monoclinic KMgZnBr5 (C2/c) by r2SCAN+rVV10 => cell volume 946.2 Å³, number of atoms in the cell 32
ScAgSn (P63mc) by GGA-PBEsol => cell volume (6 atoms) 124.8 Å³
tetragonal TiZnIr2 (P4/mmm) by GGA-PBEsol => cell volume (4 atoms) 55.59 Å³, volume per atom 13.90 Å³
monoclinic Bi3SbS2Te2Se2 (Cm) by r2SCAN+rVV10 => cell volume 596.2 Å³, number of atoms in the cell 20